DFT results

* cubic WMnFeAl (F-43m, cubic), -1% isotropic strain within the (001) plane: DFT (r2SCAN) average volume per atom 12.1 Å^3/atom
* UO2(OH)2 (Cmce), electrons: r2SCAN+SOC (remark: The electrons are so heavy that they may hop rather than move in bands, which the calculation assumes) absolute Seebeck coefficient S(T = 300 K) at doping level N = 1e+18 cm⁻³ -736 uV/K, absolute Seebeck coefficient S(T = 300 K) at doping level N = 1e+19 cm⁻³ -538 uV/K, absolute Seebeck coefficient S(T = 300 K) at doping level N = 1e+20 cm⁻³ -340 uV/K, absolute Seebeck coefficient S(T = 300 K) at doping level N = 1e+21 cm⁻³ -144 uV/K